Calculated properties

crystal, space group, functional, remark, result, experiment
Y2ScAlS6, "R3, No. 146", r2SCAN, -, convex hull distance ΔE_hull 87 meV per atom; cohesive energy (E_coh) 5.35 eV/atom; density 3.36 g/cc, -
C22H18O8, "P-1, No. 2", r²SCAN+rVV10, -, convex hull distance ΔE_hull 192 meV per atom; cohesive energy (E_coh) 5.24 eV/atom; density 1.56 g/cc, -
Ni2VBO6, "Pnma, No. 62", r²SCAN+U, -, convex hull distance ΔE_hull 6 meV per atom; density 5.00 g/cc, -
Tm2Ge2O7, "P41212, No. 92", r2SCAN, 4f levels left out, convex hull distance ΔE_hull 19 meV per atom; density 7.13 g/cc, -
K3La2DyTe6, C2/m, r²SCAN+rVV10, 4f levels left out, convex hull distance ΔE_hull 5 meV per atom; density 4.93 g/cc; formation energy per atom including spin-orbit coupling -1.698 eV/atom, -
ErSc2In3Se6, "C2/m, No. 12", r²SCAN+rVV10, 4f levels left out, convex hull distance ΔE_hull 39 meV per atom; density 5.77 g/cc, -
LaS2, Pnma, r2SCAN, -, convex hull distance ΔE_hull 0.0 meV per atom; cohesive energy (E_coh) 5.43 eV/atom; density 4.82 g/cc, LaS2 (cubic): density = 4.83 g/cm³; LaS2 (phase not stated): cohesive energy = 377.81 kcal/mol
C16H16CaO5S, "Cmc21, No. 36", r²SCAN+rVV10, -, convex hull distance ΔE_hull 155 meV per atom; cohesive energy (E_coh) 5.05 eV/atom; density 1.51 g/cc, -
CsCaNpCl6, "P-31c, No. 163", r²SCAN+rVV10, -, convex hull distance ΔE_hull 88 meV per atom; cohesive energy (E_coh) 4.29 eV/atom; density 3.18 g/cc; formation energy per atom including spin-orbit coupling -2.472 eV/atom, -
TlNpF5, Immm, r2SCAN, -, convex hull distance ΔE_hull 102 meV per atom; cohesive energy (E_coh) 4.90 eV/atom; density 5.24 g/cc; formation energy per atom including spin-orbit coupling -3.325 eV/atom, -
RbAuI2Cl2, "P21/c, No. 14", r²SCAN+rVV10, -, convex hull distance ΔE_hull 74 meV per atom; cohesive energy (E_coh) 2.54 eV/atom; density 4.37 g/cc; formation energy per atom including spin-orbit coupling -0.851 eV/atom, -
C14H18Cl2CrN2, P-1, r²SCAN+rVV10, -, convex hull distance ΔE_hull 133 meV per atom; cohesive energy (E_coh) 4.70 eV/atom; density 1.55 g/cc, -
Sr2PoBr2, P-3m1, r²SCAN+rVV10, -, convex hull distance ΔE_hull 25 meV per atom; cohesive energy (E_coh) 3.99 eV/atom; density 5.05 g/cc; formation energy per atom including spin-orbit coupling -2.088 eV/atom, -
Ba2As2Se5, P21, r²SCAN+rVV10, -, convex hull distance ΔE_hull 0.0 meV per atom; cohesive energy (E_coh) 3.90 eV/atom; density 5.19 g/cc, -
Y2MgPdO6, "R-3, No. 148", r2SCAN, -, convex hull distance ΔE_hull 79 meV per atom; cohesive energy (E_coh) 5.77 eV/atom; density 5.84 g/cc, -
C16H16Cl4N2O6U, P-1, r²SCAN+rVV10, -, convex hull distance ΔE_hull 194 meV per atom; cohesive energy (E_coh) 5.00 eV/atom; density 2.24 g/cc; formation energy per atom including spin-orbit coupling -0.584 eV/atom, -
AgCoO3, "P-1, No. 2", r²SCAN+U, -, convex hull distance ΔE_hull 186 meV per atom; density 6.76 g/cc, -
CsPbCuF6, "C2/m, No. 12", r²SCAN+U, -, convex hull distance ΔE_hull 22 meV per atom; density 5.23 g/cc; formation energy per atom including spin-orbit coupling -2.334 eV/atom, -
Cs2Ca2Si3O9, "Pc, No. 7", r2SCAN, -, convex hull distance ΔE_hull 0.0 meV per atom; cohesive energy (E_coh) 5.82 eV/atom; density 3.56 g/cc, -
Fr2KGdAt6, "Fm-3m, No. 225", r²SCAN+rVV10, -, convex hull distance ΔE_hull 45 meV per atom; density 5.91 g/cc; formation energy per atom including spin-orbit coupling -1.301 eV/atom, -
LuGaO3, P63/mmc, r2SCAN, -, convex hull distance ΔE_hull 36 meV per atom; cohesive energy (E_coh) 6.11 eV/atom; density 8.16 g/cc, LuGaO3 (phase not stated): density = 8.8 g/cm³
KTl2BS3, "P21/m, No. 11", r²SCAN+rVV10, -, convex hull distance ΔE_hull 5 meV per atom; cohesive energy (E_coh) 3.78 eV/atom; density 5.33 g/cc; formation energy per atom including spin-orbit coupling -0.717 eV/atom, -
SrAc2H8, Immm, r2SCAN, -, convex hull distance ΔE_hull 0.0 meV per atom; cohesive energy (E_coh) 3.18 eV/atom; density 6.13 g/cc; formation energy per atom including spin-orbit coupling -0.675 eV/atom, -
CuMo2O7, P2/c, r2SCAN, -, convex hull distance ΔE_hull 54 meV per atom; cohesive energy (E_coh) 5.27 eV/atom; density 4.01 g/cc, -
Sm2US5, "Pnma, No. 62", r2SCAN, 4f levels left out, convex hull distance ΔE_hull 0.0 meV per atom; density 6.50 g/cc; net non-4f magnetic moment 2 μB per formula unit, -
ZnGa2S4, "P-42m, No. 111", r2SCAN, -, convex hull distance ΔE_hull 9 meV per atom; cohesive energy (E_coh) 3.59 eV/atom; density 3.81 g/cc, ZnGa2S4 (phase not stated): density = 3.8 g/cm³ (structure assignment uncertain)
CoV3(PO4)6, "P1, No. 1", r²SCAN+U, -, convex hull distance ΔE_hull 38 meV per atom; density 3.04 g/cc, -
KAg2GaF6, P21/c, r2SCAN, -, convex hull distance ΔE_hull 17 meV per atom; cohesive energy (E_coh) 3.74 eV/atom; density 4.96 g/cc, -
Ge2P2Se6, "Pc, No. 7", r²SCAN+rVV10, -, convex hull distance ΔE_hull 50 meV per atom; cohesive energy (E_coh) 3.31 eV/atom; density 4.44 g/cc, Ge2P2Se6 (amorphous): density = 3.9 g/cm³ (glass)
Cs2AgCmI6, Fm-3m, r²SCAN+rVV10, -, convex hull distance ΔE_hull 19 meV per atom; cohesive energy (E_coh) 3.15 eV/atom; density 5.24 g/cc; total magnetic moment 0.00 μB per formula unit; formation energy per atom including spin-orbit coupling -1.375 eV/atom, -
CsMnPuF6, "P312, No. 149", r²SCAN+U, -, convex hull distance ΔE_hull 126 meV per atom; density 4.60 g/cc; formation energy per atom including spin-orbit coupling -3.410 eV/atom, -
Cs4AsH, "C2/c, No. 15", r²SCAN+rVV10, -, convex hull distance ΔE_hull 27 meV per atom; cohesive energy (E_coh) 1.80 eV/atom; density 4.24 g/cc, -